Simulation summary

compound & space group & method & result \\
\hline
CaMn2F6 & P4_2/mnm & r2SCAN+U & mean on site force constant (Ca) 164 N/m; mean on site force constant (Mn) 159 N/m; mean on site force constant (F) 89 N/m \\
ZnFeGaO4 & Imma & r2SCAN+U & mean on site force constant (Zn) 164 N/m; mean on site force constant (Fe) 266 N/m; mean on site force constant (Ga) 270 N/m; mean on site force constant (O) 215 N/m \\
Li3Sr2C6O6N6F & P6_3/m & r2SCAN & mean on site force constant (Li) 50 N/m; mean on site force constant (Sr) 98 N/m; mean on site force constant (C) 855 N/m; mean on site force constant (O) 391 N/m; mean on site force constant (N) 590 N/m; mean on site force constant (F) 88 N/m \\
ZnMoF6 & R-3 & r2SCAN+U & mean on site force constant (Zn) 165 N/m; mean on site force constant (Mo) 584 N/m; mean on site force constant (F) 119 N/m \\
LaAu3(CN)6·3H2O & P63/mcm & r2SCAN+rVV10 & mean on site force constant (La) 209 N/m; mean on site force constant (Au) 194 N/m; mean on site force constant (C) 722 N/m; mean on site force constant (O) 581 N/m; mean on site force constant (N) 640 N/m; mean on site force constant (H) 273 N/m \\
SnGeTe2 & Pm & r2SCAN+rVV10 & mean on site force constant (Sn) 56 N/m; mean on site force constant (Ge) 55 N/m; mean on site force constant (Te) 68 N/m \\
WMo3Se8 & P-6m2 & r2SCAN+rVV10 & mean on site force constant (W) 368 N/m; mean on site force constant (Mo) 352 N/m; mean on site force constant (Se) 194 N/m \\
Sn(SO3)2 & P21/c & r2SCAN & mean on site force constant (Sn) 414 N/m; mean on site force constant (S) 662 N/m; mean on site force constant (O) 291 N/m \\
GeSbTe3 & R-3 & r2SCAN+rVV10 & mean on site force constant (Ge) 174 N/m; mean on site force constant (Sb) 69 N/m; mean on site force constant (Te) 78 N/m \\
Ba3Se2S & P-3m1 & r2SCAN+rVV10 & mean on site force constant (Ba) 70 N/m; mean on site force constant (Se) 61 N/m; mean on site force constant (S) 57 N/m \\
SrMg2Au & Cmcm & r2SCAN & mean on site force constant (Sr) 52 N/m; mean on site force constant (Mg) 54 N/m; mean on site force constant (Au) 61 N/m \\
Ag2SnTeS2 & Cmc21 & r2SCAN+rVV10 & mean on site force constant (Ag) 47 N/m; mean on site force constant (Sn) 184 N/m; mean on site force constant (Te) 102 N/m; mean on site force constant (S) 123 N/m \\